According to DFT (r2SCAN), BaSbF7 in P-1 has an rms displacement u_rms of F along [100] at T = 298 K of 0.142 angstrom, a b-axis RMS displacement of F at 298 K of 0.147 angstrom and a u_rms of F along c at 298 K of 0.155 angstrom.